DFT results

| Formula | Symmetry | System | Functional | Mean atomic volume [Å³/atom] |
|---|---|---|---|---|
| κ-Co3AlC | Pm-3m | - | r2SCAN meta-GGA | 10.3 |
| RbH2I | Pmmn | - | rVV10 | 26.8 |
| MgZnTe2 | I-42d | +1% (110) biaxial strain | SG4 | 30.8 |
| Nb7Ru | I4/mmm | - | vdW-DF-cx | 16.9 |
| Pd12Cu6Al | R-3 | - | r2SCAN meta-GGA | 13.8 |
| Ca4SeS3 | P4/mmm | - | r2SCAN meta-GGA | 23.9 |
| Pt3Ge5 | P63/mmc | - | r2SCAN meta-GGA | 17.9 |
| Tl2PdCl3Br | Amm2 | -1.6% uniaxial strain along [001] | DFT (PBEsol) | 30.1 |
| Ba3Ge2Si2 | Immm | - | PET-OMat-S (machine-learned potential) | 30.2 |
| CaAu2Al | R-3m | - | MACE-MPA-0 (machine-learned potential) | 21.7 |
| In2GaAlN4 | P-42m | -1% biaxial strain in the (001) plane | PET-OMat-S (machine-learned potential) | 13.3 |
| CdSb2 | I4122 | -0.75% (110) biaxial strain | SG4 | 29.9 |
| Sm3Au3Sb4 | I-43d | - | r2SCAN+rVV10 | 24.6 |
| TaNbSn4 | I4/mcm | - | r2SCAN meta-GGA | 22.7 |
| CaMnHf2Se6 | R-3m | - | r2SCAN meta-GGA | 24.7 |
| Sr2CdCl6 | P21/c | - | r2SCAN+rVV10 | 25.8 |